First-principles data

magnesium tetrafluoroborate [P-3m1] by r²SCAN → net moment per formula unit 0.00 μB
Cu₃K₃Sb₂ [I-43m] by r2SCAN+rVV10 → net moment per formula unit 0.00 μB
AgLi₄SbS₄ [P2₁/m] by r²SCAN → net moment per formula unit 0.00 μB
Co2CrSi [Fm-3m] by PBE → net moment per formula unit 4.0 μB
ReMoS₄ [P-6m2] by rev-vdW-DF2 → net moment per formula unit 0.29 μB
InGaF6 [Pbcn] by r²SCAN → net moment per formula unit 0.00 μB
FeRbSi₂O₆ [C2/c] by r2SCAN+U → net moment per formula unit 0.00 μB
GaMgCa₂N [P4/mmm] by r²SCAN → net moment per formula unit 0.00 μB